(111)-oriented Tl3NbSe4 surface [I-43m, #217], 3 Se termination above Tl3Nb and 3 Se, from the bulk band edges
functional: r2SCAN+rVV10
surface ionization energy: 6.1 eV

C14H20N6O8S2Zn [P-1, #2]
functional: r2SCAN+rVV10
electrons per atom (filled shells, N 2p): 3.4
band centre from the valence band top (filled shells, N 2p): -4.82 eV
electrons per atom (filled shells, H 1s): 0.5
band centre from the valence band top (filled shells, H 1s): -7.09 eV
electrons per atom (filled shells, S 3p): 4.4
band centre from the valence band top (filled shells, S 3p): -1.60 eV

BaMn2As2 [I4/mmm], -1% biaxial strain in the (100) plane
functional: MACE-MPA-0 (machine-learned potential)
volume: 20 Å³ per atom

LaTa2Fe9 [R-3m, #166]
functional: r2SCAN with spin–orbit coupling
magnetic anisotropy constant: 1.52 MJ/m³
magnetic anisotropy energy: 0.18 meV per magnetic atom
magnetic anisotropy field: 3.0 T
magnetic hardness parameter: 1.09
bound on the energy product: 321 kJ/m³
spin magnetisation: 1.27 T

Ca3GaO [Pm-3m]
functional: r2SCAN-L
density of states within about 0.4 eV of the Fermi level: 0.548 states/eV per atom

Cs2InTiBr6 [C2/m]
functional: HSE06
sizes of the largest moments within atomic spheres (Ti): 0.88 μB

Mg2(AsO4)F [Cc, #9]
functional: r2SCAN
remark: signs depend on the cell's orientation
piezoelectric stress coefficient (e31): -0.29 C/m²
piezoelectric stress coefficient (e32): -0.12 C/m²
piezoelectric stress coefficient (e33): 0.01 C/m²
piezoelectric stress coefficient (e35): 0.13 C/m²

Hf2GaN [P6_3/mmc, #194]
functional: PBEsol with spin–orbit coupling
electron phonon coupling lambda: 0.35
three lowest branches share of lambda: 28 %
superconducting temperature: 0.11 K
superconducting temperature anisotropic: 0.21 K
superconducting temperature by McMillan's formula: 0.12 K
superconducting temperature by Allen and Dynes formula: 0.12 K

Cs3HoY2Se6 [C2/m, #12]
functional: r2SCAN+rVV10
nearest neighbours (Ho–Se): 2.87 Å
nearest neighbours (Y–Se): 2.89 Å
nearest neighbours (Cs–Se): 3.56 Å

ordered Hf0.5Ti0.5O2 [P-1, #2], H at an interstitial site (H_i)
functional: r2SCAN with HSE06 band edges
remark: further charges may be stable
zero phonon line (hole capture at charge 0): 4.04 eV
relaxation energy (hole capture at charge 0): 0.62 eV
mean phonon energy (hole capture at charge 0): 84 meV
lower bound on the Huang Rhys factor (hole capture at charge 0): 7.3
classical barrier to nonradiative capture (hole capture at charge 0): 4.76 eV
emission peak if radiative (hole capture at charge 0): 3.43 eV

Cu2Ga2SeTe3 [C2], -1.2% biaxial strain in the (001) plane
functional: PET-OMat-S (machine-learned potential)
lowest optical phonon at the zone centre (negative if imaginary): 51.38 cm⁻¹

L21 Rh2HfIn
functional: r2SCAN
density: 12.4 g/cm³

CaFeP2O7 [P-1]
functional: r2SCAN+U
electron density of states mass: 26 m_e
effective density of conduction states at 300 K: 3.3e+21 per cm³
distance to the next conduction band of its spin: 0.05 eV
hole density of states mass: 20 m_e
effective density of valence states at 300 K: 2.2e+21 per cm³
distance to the next valence band of its spin: 0.18 eV

(11-20)-oriented In3Al2PSb4 surface [R3m, #160], t_film = 8.8 Å
functional: r2SCAN+D4+SOC
remark: doubtful: it includes the strain energy of another functional's geometry
surface energy: 0.6 J/m²

Ti2CrPd [P4/mmm, #123]
functional: r2SCAN
mean spins within spheres (Cr): 1.22 μB

MgB9N [R-3m]
functional: r2SCAN
hole mass (in the ab plane): 1.2 m_e
hole mass (along c): 0.50 m_e

(112)-oriented CaCu4P3 surface [P4/mmm, #123]
functional: r2SCAN
surface energy: 0.9 J/m²

low-cristobalite AlPO4 [C2221]
functional: r2SCAN
highest polar longitudinal frequency: 1259 cm-1

Ca2Os2O7 [C2, #5]
functional: r2SCAN
largest spin moment within a sphere: 1.22 μB
best other order less best altermagnet: -18 meV per magnetic atom

Rb3Tl3PbCl8 [R-3m, #166]
functional: r2SCAN+rVV10
field gradient Vzz (Pb): -0.33 ×10²¹ V/m²
field gradient's asymmetry (Pb): 0.00

(001)-oriented CaRu4Sn6 surface [I-42m, #121], t_film = 14.7 Å
functional: PBEsol
surface energy: 1.5 J/m²

W3Ti gate electrode on a-ZrO2
functional: r2SCAN with HSE06 band edges
remark: a learned potential made the glass; doubtful
hole barrier: 4.057 eV

SrSbF7 [P-1, #2]
functional: r2SCAN
electron Frohlich coupling: 5.64
mean longitudinal polar phonon: 38 meV

K4GeSiSe6 [P1]
functional: r2SCAN+rVV10
energy above hull: 1 meV/atom
cohesive energy: 3.47 eV/atom
density: 3.33 g/cm³